First-principles data

## Co3Se4 in C2/m
r2SCAN+rVV10 results
intraband plasma frequency for a-axis polarisation: 0.93 eV
plasma energy along the b direction: 0.70 eV
c-axis plasma frequency: 0.86 eV
maximum plasma frequency over all directions: 0.94 eV